crystal & symmetry & functional & result \\
\hline
Fe6CN2 & C2/m & r²SCAN & shortest Fe–N distance 1.94 Å; shortest Fe–C distance 1.97 Å \\
AlYLa₂O & P4/mmm & r²SCAN & shortest Y–O distance 2.36 Å; shortest La–O distance 2.53 Å; shortest La–Al distance 3.46 Å \\
Hf6MoAl & I4/mmm & r²SCAN & shortest Hf–Al distance 2.88 Å; shortest Hf–Mo distance 2.88 Å; d_NN(Hf–Hf) 3.13 Å \\
Ag₃PdSc₁₀ & P6₃/mmc & r²SCAN & shortest Sc–Pd distance 2.63 Å; shortest Sc–Ag distance 2.86 Å \\
NpHAt2 & R3m & r2SCAN+rVV10 & shortest Np–H distance 2.40 Å; shortest H–At distance 3.27 Å; shortest Np–At distance 3.29 Å \\
LiBa₄CuO₁₀C₂ & I4̄2m & r²SCAN & shortest C–O distance 1.28 Å; shortest Cu–O distance 1.85 Å; shortest Li–O distance 2.15 Å; shortest Ba–O distance 2.71 Å \\
AlAg₂La₃ & P4/mmm & r²SCAN & shortest La–Al distance 3.29 Å; shortest La–Ag distance 3.30 Å \\
WMo3 & Fm-3m & r²SCAN & d_NN(Mo–Mo) 2.73 Å; shortest W–Mo distance 2.73 Å \\
PdAg₂Cs₂Br₆ & C2/m & r2SCAN+rVV10 & shortest Pd–Br distance 2.45 Å; shortest Ag–Br distance 2.55 Å; shortest Cs–Br distance 3.53 Å \\
Ga₃ZnLa₂ & Fmmm & r²SCAN & shortest Zn–Ga distance 2.49 Å; shortest La–Ga distance 3.33 Å \\
Rb3Sr3IO8 & R-3m & r²SCAN & shortest I–O distance 1.91 Å; shortest Sr–O distance 2.42 Å; shortest Rb–O distance 2.90 Å \\
AlInZnY₂ & P2₁/m & r²SCAN & shortest Zn–Al distance 2.54 Å; shortest In–Al distance 2.79 Å; shortest Y–Zn distance 2.87 Å \\
Bi₂AlHf₄ & I4/mcm & r²SCAN & d_NN(Al–Al) 2.66 Å; shortest Hf–Al distance 2.80 Å; shortest Hf–Bi distance 3.02 Å \\
Fe₃MnNb₂ & P6₃/mmc & r²SCAN & d_NN(Fe–Fe) 2.39 Å; shortest Mn–Fe distance 2.47 Å; shortest Nb–Mn distance 2.85 Å \\
Sb₂OSe₂ & C2/m & r2SCAN+rVV10 & shortest Sb–O distance 2.02 Å; shortest Sb–Se distance 2.58 Å \\
TiZrS₆ & Pm & r2SCAN+rVV10 & d_NN(S–S) 2.03 Å; shortest Ti–S distance 2.49 Å; shortest Zr–S distance 2.57 Å \\
AmBa₂SbO₆ & R3̄ & r²SCAN & shortest Sb–O distance 2.00 Å; shortest Am–O distance 2.31 Å; shortest Ba–O distance 2.79 Å \\
Rh₅NbMg₄ & P4/mmm & r²SCAN & shortest Mg–Rh distance 2.64 Å; shortest Nb–Rh distance 2.67 Å \\
ErSi2 & Cmcm & r²SCAN & d_NN(Si–Si) 2.33 Å; shortest Er–Si distance 2.88 Å \\
CsKNa2Li12Si4O16 & I4/m & r²SCAN & shortest Si–O distance 1.63 Å; shortest Li–O distance 1.90 Å; shortest Na–O distance 2.49 Å; shortest K–O distance 2.85 Å; shortest Cs–O distance 3.08 Å \\
Nb4C3S & P63/mmc & r²SCAN & shortest Nb–C distance 2.19 Å; shortest Nb–S distance 2.60 Å \\
Pd3Au4Bi & Immm & r²SCAN & d_NN(Au–Au) 2.74 Å; shortest Pd–Bi distance 2.82 Å; shortest Pd–Au distance 2.83 Å \\
NaLi₃N₄H₈ & I4̄ & r²SCAN & shortest N–H distance 1.02 Å; shortest Li–N distance 2.04 Å; shortest Na–N distance 2.48 Å \\
PuNdN₂I & P2₁/m & r²SCAN & shortest Pu–N distance 2.13 Å; shortest Nd–N distance 2.36 Å; shortest Nd–I distance 3.42 Å \\